With r2SCAN with HSE06 band edges, we obtain for P on Al's site in In3AlP4 (space group P-43m) a transition level ε(2+/1+) measured from the VBM of 1.08 eV, a transition level ε(2+/1+) measured down from the CBM of 0.92 eV, a transition level ε(1+/0) measured from the VBM of 1.23 eV, a transition level ε(1+/0) measured down from the CBM of 0.77 eV, a transition level ε(0/1-) measured from the VBM of 1.89 eV and a transition level ε(0/1-) measured down from the CBM of 0.11 eV.
Calculations on a missing Br atom in LiSr₂CN₂Br₃ (space group No. 227) with HSE06 yield a transition level ε(1+/0) measured from the VBM of 4.07 eV, a transition level ε(1+/0) measured down from the CBM of 1.16 eV, a transition level ε(0/1-) measured from the VBM of 4.45 eV and a transition level ε(0/1-) measured down from the CBM of 0.78 eV.
Calculations on a Si antisite on the Be site in BeCu₂SiS₄ (space group No. 121) with r2SCAN with HSE06 band edges (remark: further charges may be stable) yield a transition level ε(2+/1+) measured from the VBM of 0.96 eV, a transition level ε(2+/1+) measured down from the CBM of 1.75 eV, a transition level ε(1+/0) measured from the VBM of 1.29 eV, a transition level ε(1+/0) measured down from the CBM of 1.42 eV, a transition level ε(0/2-) measured from the VBM of 2.01 eV and a transition level ε(0/2-) measured down from the CBM of 0.70 eV.
With HSE06, we obtain for a substitutional Y impurity at the Hf site in o-HfO₂ (space group No. 29) a transition level ε(1+/1-) measured from the VBM of 0.72 eV and a transition level ε(1+/1-) measured down from the CBM of 5.37 eV.
With r2SCAN+rVV10 with HSE06 band edges, we obtain for the H interstitial in Bi₃LaTe₆ (space group No. 11) a transition level ε(1+/1-) measured from the VBM of 0.67 eV and a transition level ε(1+/1-) measured down from the CBM of 0.45 eV.
Calculations on a missing Hf atom in Ti₃HfO₈ (space group No. 2) with HSE06 yield a transition level ε(2+/0) measured from the VBM of 1.12 eV and a transition level ε(2+/0) measured down from the CBM of 2.94 eV.
Calculations on N on O's site in LaCuOS (space group P4/nmm) with DD-RSH-CAM (remark: further charges may be stable) yield a transition level ε(1+/1-) measured from the VBM of 0.25 eV and a transition level ε(1+/1-) measured down from the CBM of 3.30 eV.
With HSE06, we obtain for a substitutional N impurity at the O site in W₂Bi₂O₉ (space group No. 60) (on the 8d position, fractional coordinates 0.09, 0.47, 0.99) a transition level ε(3+/2+) measured from the VBM of 0.82 eV and a transition level ε(3+/2+) measured down from the CBM of 2.74 eV.